{"formula": "CrGeSbO6", "sg": "P4_2nm", "case": "start: r²SCAN", "xc": "spin-polarised G₀W₀@r2SCAN", "r²SCAN-based G₀W₀ offset of the lowest unoccupied d level above the conduction band edge [eV]": 0.72}